ordered In₀.₂₅Ga₀.₇₅Sb (P-43m, #215) (evaluated at temperature T = 300 K) was studied in r2SCAN+rVV10, where its lattice thermal conductivity equals 17 W/(m K), its isotopically pure lattice thermal conductivity equals 18 W/(m K), its lattice thermal conductivity in 100 nm grains equals 6.7 W/(m K), its lattice thermal diffusivity equals 13 mm²/s, its isochoric heat capacity equals 1.32 MJ/(m³ K) and its heat capacity weighted anharmonic linewidth percent of frequency equals 0.57.
Within r2SCAN meta-GGA, FeSbSe (P2₁/c, #14) (evaluated at temperature T = 300 K) is found to have a lattice thermal conductivity of 16 W/(m K), an isotopically pure lattice thermal conductivity of 16 W/(m K), a lattice thermal conductivity in 100 nm grains of 7.9 W/(m K), a lattice thermal diffusivity of 7.4 mm²/s, an isochoric heat capacity of 2.12 MJ/(m³ K) and a heat capacity weighted anharmonic linewidth percent of frequency of 0.39.
Within r2SCAN meta-GGA, CuCrSe2 (R3m) (at 300 K) is found to have a lattice thermal conductivity of 2.9 W/(m K), an isotopically pure lattice thermal conductivity of 2.9 W/(m K), a lattice thermal conductivity in 100 nm grains of 1.8 W/(m K), a lattice thermal diffusivity of 1.4 mm²/s, an isochoric heat capacity of 2.05 MJ/(m³ K) and a heat capacity weighted anharmonic linewidth percent of frequency of 4.9.
MgNb₂S₄ (Pnnm, #58) (evaluated at temperature T = 600 K) was studied in r2SCAN meta-GGA, where its lattice thermal conductivity equals 6.8 W/(m K), its isotopically pure lattice thermal conductivity equals 6.8 W/(m K), its lattice thermal conductivity in 100 nm grains equals 5.0 W/(m K), its lattice thermal diffusivity equals 3.1 mm²/s, its isochoric heat capacity equals 2.20 MJ/(m³ K) and its heat capacity weighted anharmonic linewidth percent of frequency equals 1.5.
CaZnO₂ (Pnma, #62) (evaluated at temperature T = 300 K) was studied in r2SCAN meta-GGA, where its lattice thermal conductivity equals 3.6 W/(m K), its isotopically pure lattice thermal conductivity equals 3.6 W/(m K), its lattice thermal conductivity in 100 nm grains equals 3.1 W/(m K), its lattice thermal diffusivity equals 1.2 mm²/s, its isochoric heat capacity equals 2.90 MJ/(m³ K) and its heat capacity weighted anharmonic linewidth percent of frequency equals 3.9.
In₃CrO₆ (R-3, #148) (evaluated at temperature T = 600 K) was studied in r2SCAN+U, where its lattice thermal conductivity (a) equals 6.6 W/(m K), its lattice thermal conductivity (b) equals 6.6 W/(m K) and its lattice thermal conductivity (c) equals 5.6 W/(m K).
AlPSe₄ (I222, #23) (evaluated at temperature T = 300 K) was studied in r2SCAN+rVV10, where its lattice thermal conductivity equals 3.2 W/(m K), its isotopically pure lattice thermal conductivity equals 3.3 W/(m K), its lattice thermal conductivity in 100 nm grains equals 2.6 W/(m K), its lattice thermal diffusivity equals 2.4 mm²/s, its isochoric heat capacity equals 1.33 MJ/(m³ K) and its heat capacity weighted anharmonic linewidth percent of frequency equals 2.2.
Within r2SCAN meta-GGA, BiZn₂ScO₆ (R3, #146) (evaluated at temperature T = 300 K) is found to have a lattice thermal conductivity of 3.5 W/(m K), an isotopically pure lattice thermal conductivity of 3.5 W/(m K), a lattice thermal conductivity in 100 nm grains of 2.3 W/(m K), a lattice thermal diffusivity of 1.2 mm²/s, an isochoric heat capacity of 2.84 MJ/(m³ K) and a heat capacity weighted anharmonic linewidth percent of frequency of 3.3.
Within r2SCAN+rVV10, ordered CrSe₁.₅S₀.₅ (P3m1, #156) (evaluated at temperature T = 300 K) is found to have a lattice thermal conductivity (a) of 41 W/(m K), a lattice thermal conductivity (b) of 41 W/(m K) and a lattice thermal conductivity (c) of 1.4 W/(m K).
Cr₃Sn₂Se₈ (C2/m, #12) (evaluated at temperature T = 600 K) was studied in r2SCAN meta-GGA (remark: metallic, and in good metals electrons carry most of the heat; the lattice part leaves out scattering by electrons, so may be too high), where its lattice thermal conductivity equals 1.1 W/(m K), its isotopically pure lattice thermal conductivity equals 1.1 W/(m K), its lattice thermal conductivity in 100 nm grains equals 0.87 W/(m K), its lattice thermal diffusivity equals 0.63 mm²/s, its isochoric heat capacity equals 1.73 MJ/(m³ K) and its heat capacity weighted anharmonic linewidth percent of frequency equals 4.6.
Within r2SCAN meta-GGA, Mg₂ZnBN₃ (P6₃/mmc, #194) (evaluated at temperature T = 600 K) is found to have a lattice thermal conductivity of 14 W/(m K), an isotopically pure lattice thermal conductivity of 15 W/(m K), a lattice thermal conductivity in 100 nm grains of 10 W/(m K), a lattice thermal diffusivity of 4.6 mm²/s, an isochoric heat capacity of 3.01 MJ/(m³ K) and a heat capacity weighted anharmonic linewidth percent of frequency of 1.6.
Within r2SCAN+U, La₂CoCrO₆ (P2₁/c, #14) (evaluated at temperature T = 300 K) is found to have a lattice thermal conductivity (a) of 6.0 W/(m K), a lattice thermal conductivity (b) of 5.5 W/(m K) and a lattice thermal conductivity (c) of 5.2 W/(m K).
Within r2SCAN+rVV10, Cu₄ZrTe₄ (I-42m, #121) (evaluated at temperature T = 300 K) is found to have a lattice thermal conductivity (a) of 3.7 W/(m K), a lattice thermal conductivity (b) of 3.7 W/(m K) and a lattice thermal conductivity (c) of 2.9 W/(m K).
Within r2SCAN+U, FeNbO4 (C2/m) (at 600 K) is found to have a lattice thermal conductivity (a) of 4.0 W/(m K), a lattice thermal conductivity (b) of 5.6 W/(m K) and a lattice thermal conductivity (c) of 3.8 W/(m K).
Within r2SCAN+rVV10, Ba₃LaBiS₆ (R-3c, #167) (evaluated at temperature T = 600 K) is found to have a lattice thermal conductivity (a) of 0.70 W/(m K), a lattice thermal conductivity (b) of 0.70 W/(m K) and a lattice thermal conductivity (c) of 1.0 W/(m K).
CrSbTe (P2₁3, #198) (evaluated at temperature T = 600 K) was studied in r2SCAN meta-GGA, where its lattice thermal conductivity equals 6.7 W/(m K), its isotopically pure lattice thermal conductivity equals 6.9 W/(m K), its lattice thermal conductivity in 100 nm grains equals 4.1 W/(m K), its lattice thermal diffusivity equals 4.1 mm²/s, its isochoric heat capacity equals 1.65 MJ/(m³ K) and its heat capacity weighted anharmonic linewidth percent of frequency equals 1.4.
Within r2SCAN+U, MgCoCr₄O₈ (I-4m2, #119) (evaluated at temperature T = 600 K) is found to have a lattice thermal conductivity of 20 W/(m K), an isotopically pure lattice thermal conductivity of 20 W/(m K), a lattice thermal conductivity in 100 nm grains of 10 W/(m K), a lattice thermal diffusivity of 5.4 mm²/s, an isochoric heat capacity of 3.64 MJ/(m³ K) and a heat capacity weighted anharmonic linewidth percent of frequency of 1.1.
AuRhO₂ (P6₃/mmc, #194) (evaluated at temperature T = 300 K) was studied in r2SCAN meta-GGA, where its lattice thermal conductivity equals 74 W/(m K), its isotopically pure lattice thermal conductivity equals 74 W/(m K), its lattice thermal conductivity in 100 nm grains equals 31 W/(m K), its lattice thermal diffusivity equals 30 mm²/s, its isochoric heat capacity equals 2.49 MJ/(m³ K) and its heat capacity weighted anharmonic linewidth percent of frequency equals 0.43.
KLiSe (P4/nmm, #129) (evaluated at temperature T = 300 K) was studied in r2SCAN meta-GGA, where its lattice thermal conductivity equals 3.8 W/(m K), its isotopically pure lattice thermal conductivity equals 4.0 W/(m K), its lattice thermal conductivity in 100 nm grains equals 3.1 W/(m K), its lattice thermal diffusivity equals 2.4 mm²/s, its isochoric heat capacity equals 1.58 MJ/(m³ K) and its heat capacity weighted anharmonic linewidth percent of frequency equals 1.9.
Within r2SCAN+rVV10, K₂CaZrSe₄ (P2/m, #10) (evaluated at temperature T = 600 K) is found to have a lattice thermal conductivity (a) of 1.5 W/(m K), a lattice thermal conductivity (b) of 1.9 W/(m K) and a lattice thermal conductivity (c) of 1.1 W/(m K).
Within r2SCAN+rVV10, germanium disulfide (GeS₂) (Ibam, #72) (evaluated at temperature T = 300 K) is found to have a lattice thermal conductivity of 6.8 W/(m K), an isotopically pure lattice thermal conductivity of 7.1 W/(m K), a lattice thermal conductivity in 100 nm grains of 5.2 W/(m K), a lattice thermal diffusivity of 4.8 mm²/s, an isochoric heat capacity of 1.41 MJ/(m³ K) and a heat capacity weighted anharmonic linewidth percent of frequency of 2.1.
Within r2SCAN+U, CrSnMoO₆ (P4₂nm, #102) (evaluated at temperature T = 600 K) is found to have a lattice thermal conductivity of 10 W/(m K), an isotopically pure lattice thermal conductivity of 10 W/(m K), a lattice thermal conductivity in 100 nm grains of 6.5 W/(m K), a lattice thermal diffusivity of 3.0 mm²/s, an isochoric heat capacity of 3.41 MJ/(m³ K) and a heat capacity weighted anharmonic linewidth percent of frequency of 2.2.
ordered InSb₀.₇₅As₀.₂₅ (P-43m, #215) (evaluated at temperature T = 600 K) was studied in r2SCAN+rVV10, where its lattice thermal conductivity equals 4.6 W/(m K), its isotopically pure lattice thermal conductivity equals 4.6 W/(m K), its lattice thermal conductivity in 100 nm grains equals 2.4 W/(m K), its lattice thermal diffusivity equals 3.7 mm²/s, its isochoric heat capacity equals 1.24 MJ/(m³ K) and its heat capacity weighted anharmonic linewidth percent of frequency equals 2.9.
Within r2SCAN meta-GGA, inverse spinel zinc orthostannate (Imma, #74) (evaluated at temperature T = 600 K) is found to have a lattice thermal conductivity (a) of 5.6 W/(m K), a lattice thermal conductivity (b) of 7.0 W/(m K) and a lattice thermal conductivity (c) of 5.4 W/(m K).